DFT results

H2O2Si (space group R-3m) | r2SCAN meta-GGA | formation energy from the elements -1.80 eV per atom
ordered Ge0.25Si0.75 (space group Fmm2) | DFT (PBEsol) | Debye temperature derived from elastic moduli 445.7 K
cubic Br3CsGe, fixed CsCdBr3 cell | DFT (PBEsol) | mh* (harmonic average over directions) 0.038 m_0
ordered Rb0.75K0.25I (space group Pm-3m) | r2SCAN+rVV10 | pressure coefficient of the mean refractive index 34.64 10⁻³ per GPa | maximum stress-optic coefficient 18.7 per TPa | maximum acousto-optical figure of merit n⁶p²/(ρv³) for longitudinal sound waves 26.25 10⁻¹⁵ s³/kg | Brillouin figure (n⁷p²/ρv)_max 219.8 10⁻⁹ m² s/kg
Nd2CoPtO6 (space group P21/c) | r2SCAN+U (remark: 4f moments left out) | largest local moment 2.55 μB | μ0M 0.00 T | E(lowest non-FM order) − E(FM) -1 meV per magnetic atom
B2Be7Ni (space group I4/mmm), non-spin-polarized | r2SCAN meta-GGA | volumetric mass density 2.95 g/cm³ | cohesive energy Ec 4.45 eV per atom | electronic density of states at the Fermi level N(EF) 0.21 per eV per atom
B2Ru3Th (space group P6/mmm) | r2SCAN meta-GGA | volumetric mass density 11.41 g/cm³ | energy relative to competing phases 18 meV atom⁻¹ | cohesive energy Ec 6.75 eV per atom | electronic density of states at the Fermi level N(EF) 0.64 per eV per atom
Cu2WO4 (space group C2/c) | r2SCAN+rVV10 | volumetric mass density 7.25 g/cm³ | cohesive energy Ec 5.52 eV per atom
ZnCl2 (space group P42/nmc) | the Bethe-Salpeter equation (on r2SCAN's bands) | total oscillator strength per unit volume of the lowest-energy bright exciton 4.49 per nm³ | energy of the lowest singlet exciton relative to the lowest triplet 177.1 meV | lowest bright exciton oscillator strength for optimally polarised light 6.7 per nm³ | lowest singlet exciton binding energy from the Bethe–Salpeter equation 0.694 eV | first bright exciton energy above S1 0.000 meV | energy difference ΔE between the first non-dark singlet state and the lowest singlet state 0.000 meV
CaCrSiO5 (space group C2/c) | HSE06 hybrid DFT | calculated smallest valence-to-conduction band separation at the same k-point 2.06 eV
AlCuGaIr (space group Cmme) | DFT (PBEsol) | maximum-to-minimum directional resistivity ratio 1.50 | intrinsic (phonon-limited) resistivity along the easy transport direction at room temperature 18.40 uOhm cm | electrical resistivity of a square nanowire 8 nm wide at room temperature 61.3 uOhm cm | electron mean free time in the Drude model at room temperature 44.2 fs | Drude plasma frequency ωp from PBEsol 2.31 eV | electron-phonon resistivity at 77 K in the Ziman approximation 3.18 uOhm cm
NaNO2 (space group Imm2), +1.5% shear strain between [001] and [100] | DFT (PBEsol) | static dielectric constant 5.0 [expt.: unstrained NaNO2 (Imm2): static permittivity 8 (298 K, at 1 kHz)]
Lu2O4Sr (space group Fd-3m) | r2SCAN+U | volumetric mass density 7.51 g/cm³ | energy relative to competing phases 39 meV atom⁻¹
AgGeLi (space group P63/mmc) | r2SCAN meta-GGA | min. optical phonon freq. at Γ (imag. as negative) 30.99 cm^-1
NaAlSi3O8 (space group Pc) | r2SCAN meta-GGA | volumetric mass density 2.55 g/cm³ | energy relative to competing phases 0 meV atom⁻¹ | cohesive energy Ec 6.19 eV per atom [expt.: NaAlSi3O8 (albite, P-1): density 2.62 g/cm³ (298 K)]
Co8H (space group P-3m1) | r2SCAN meta-GGA | largest local moment 1.98 μB | μ0M 1.87 T | Fermi-level spin polarization magnitude 65 % | E(lowest non-FM order) − E(FM) 141 meV per magnetic atom